Computed values

## KTiAs (P4/nmm)
DFT (r2SCAN) results
net magnetisation per formula unit: 0.00 μ_B

## LuAlB₈ (Cmmm)
DFT-PBE results
net magnetisation per formula unit: 0.00 μ_B